We ran r2SCAN+rVV10 on ordered K0.5Li0.5BaAgPoTe2 (Pmmn, orthorhombic) and found that its reflectance contrast between polarisations at 633 nm is 35 points and its CIELAB a* − b* is 30.